DFT results

DFT (r2SCAN) predicts that a (10-11) slab of Sr3CaRhO6 [R-3c, no. 167] has a specific surface energy of 1.25 J/m^2. DFT (r2SCAN) gives Ra2Cu2O3 [C2/m, no. 12] a conduction-band effective mass of 0.83 m₀. r2SCAN+rVV10 with HSE06 band edges predicts that P63mc BeO(0001)A on Pnma GdScO3(110) (remark: 4f levels left out) has a band offset VBM(BeO) − VBM(GdScO3) of -0.76 eV and a band offset CBM(BeO) − CBM(GdScO3) of 2.55 eV. r2SCAN with HSE06 band edges gives a Bi vacancy in α-bismuth tetratitanate a no-phonon line energy for electron trapping by the defect in charge state +1 of 1.87 eV and a classical barrier for nonradiative electron capture in the +1 charge state of 0.06 eV. a dielectric-dependent hybrid + SOC predicts that a PbHf0.75Sn0.25O3/KTa0.75Nb0.25O3 heterostructure on NdScO3(001) (remark: this method failed a lab check: barrier for electrons) has a band offset CBM(KTa0.75Nb0.25O3) − CBM(PbHf0.75Sn0.25O3) of -0.406 eV. DFT (r2SCAN) gives a (100) slab of La2CrN4 [Pnma, no. 62] (top layer La, then 2 N, N, Cr and LaN) a specific surface energy of 1.30 J/m^2. DFT (r2SCAN) predicts that LiCuCO3 [Ibca, no. 73] has a formation energy from the elements of -1.44 eV per atom. r2SCAN+rVV10 predicts that BaBiBSe4 [C2/m, no. 12] has a mean Bader charge on barium atoms of 1.50 e, a mean Bader charge on bismuth atoms of 1.09 e, a mean Bader charge on boron atoms of 1.09 e and a mean Bader charge on selenium atoms of -0.92 e. r2SCAN+U predicts that K2ZnMnF6 [Fm-3m, no. 225] has an antiferromagnetic-to-paramagnetic transition temperature of 2.0 K, a mean-field transition temperature T_MF of 5.5 K, a Weiss temperature of -16 K, a magnon energy bandwidth of 1.1 meV, a maximum magnon velocity v_max of 0.69 km s⁻¹ and a smallest spin wave velocity of 0.11 km s⁻¹. DFT (r2SCAN) gives Ba3Ge2Si2 [C2/m, no. 12] a mean Bader charge on barium atoms of 1.19 e, a mean Bader charge on germanium atoms of -1.22 e and a mean Bader charge on silicon atoms of -0.57 e. r2SCAN+D3(BJ) gives 1T-titanium disulfide [P-3m1, no. 164] (uniaxial strain ∥ [11-20]: +2%) a lowest optical-branch frequency at the BZ center (negative for an imaginary mode) of 128.8 cm-1. TM predicts that ZrSeTe [P3m1] (remark: doubtful: it includes the strain energy of another functional's geometry) has a ΔE vs. P21/m order of -9.741 meV/atom.